Simulation summary

crystal  symmetry  functional  result
YGaAs₂  Pna2₁, no. 33  r2SCAN  enthalpy of formation -0.86 eV/atom
Ba₃IrO₇  P4/mbm, no. 127  r2SCAN  B/G ratio 2.84; longitudinal wave velocity 4.24 km s⁻¹; transverse acoustic velocity 2.07 km s⁻¹; average elastic wave velocity v_m 2.33 km s⁻¹; Debye temp. 277 K; minimum phonon thermal conductivity 0.74 W/(m K)